Simulation summary

[a learned potential] non-crystalline Si₂₃.₄Al₁₁.₁Sc₃.₈O₄₆.₉N₁₄.₈: volumetric mass density = 2.737 g/cm^3, number density n = 79.044 atoms/nm³, average cation coordination number = 4.227
[r²SCAN] Ir1 Ni1 Ta1 [Cmcm]: occupation n_5d per Ta atom = 3.9, occupied Ta 5d band center relative to the Fermi level = -3.20 eV, occupation n_3d per Ni atom = 8.8, occupied Ni 3d band center relative to the Fermi level = -1.87 eV, occupation n_5d per Ir atom = 7.9, occupied Ir 5d band center relative to the Fermi level = -3.82 eV